## 1T-HfTe2 (space group P-3m1), holes
HSE06 with spin–orbit coupling results
thermoelectric power (TEP) at 900 K with doping of 1e+18 per cubic centimetre: -41 uV/K
thermoelectric power (TEP) at 900 K with doping of 1e+19 per cubic centimetre: -40 uV/K
thermoelectric power (TEP) at 900 K with doping of 1e+20 per cubic centimetre: -29 uV/K
thermoelectric power (TEP) at 900 K with doping of 1e+21 per cubic centimetre: 37 uV/K

## MgH$_4$C$_4$O$_6$ (space group C2/c, No. 15), n-type conduction
r²SCAN with spin–orbit coupling results
thermoelectric power (TEP) at 900 K with doping of 1e+18 per cubic centimetre: -791 uV/K
thermoelectric power (TEP) at 900 K with doping of 1e+19 per cubic centimetre: -592 uV/K
thermoelectric power (TEP) at 900 K with doping of 1e+20 per cubic centimetre: -394 uV/K
thermoelectric power (TEP) at 900 K with doping of 1e+21 per cubic centimetre: -193 uV/K

## MgBiO$_3$ (space group P2$_1$/c, No. 14), hole carriers
r²SCAN with spin–orbit coupling results
thermoelectric power (TEP) at 900 K with doping of 1e+18 per cubic centimetre: 778 uV/K
thermoelectric power (TEP) at 900 K with doping of 1e+19 per cubic centimetre: 583 uV/K
thermoelectric power (TEP) at 900 K with doping of 1e+20 per cubic centimetre: 385 uV/K
thermoelectric power (TEP) at 900 K with doping of 1e+21 per cubic centimetre: 188 uV/K

## AgCu2PSe4 (space group I-42m), holes
r²SCAN with spin–orbit coupling results
remark: The undoped crystal's own electrons and holes change the coefficient by 10 μV/K or more up to 10¹⁸ per cm³ at 600 K and up to 10¹⁹ at 900 K, and the second set's often at heavier doping and lower temperature too. Those values, of which some even have their sign reversed, hang on the gap, and on giving electrons and holes the same relaxation time. r2SCAN usually makes a gap too narrow. HSE06 gives these bands a gap of 1.22 eV
thermoelectric power (TEP) at 900 K with doping of 1e+18 per cubic centimetre: -83 uV/K
thermoelectric power (TEP) at 900 K with doping of 1e+19 per cubic centimetre: 400 uV/K
thermoelectric power (TEP) at 900 K with doping of 1e+20 per cubic centimetre: 355 uV/K
thermoelectric power (TEP) at 900 K with doping of 1e+21 per cubic centimetre: 180 uV/K